Simulation summary

1. portlandite CaO2H2: PET-OMATPES (a learned potential that was trained on r²SCAN), at its own relaxed structure and not DFT's heat of formation -2.00 eV/atom [measured: formation enthalpy -986.59 kJ/mol, or -2.0451 eV/atom (298 K)]